DFT results

Zr2TiGeO8 [Imm2, #44] by hybrid DFT (HSE06) -> volume of the conventional unit cell 270.4 Å³, number of atoms in the cell 24
SiSn [R-3m] by DFT-PBEsol -> volume of the unit cell (hexagonal axes) 646.3 Å³, number of formula units Z 12
LiRhIn2 [Fm-3m, #225] by WC -> volume of the unit cell 267.9 Å³, number of atoms in the cell 16, volume per atom 16.75 Å³
NbSiC2 [P3m1, #156] by PET-OMat-S (machine-learned potential) -> cell volume 149.7 Å³, number of atoms in the cell 12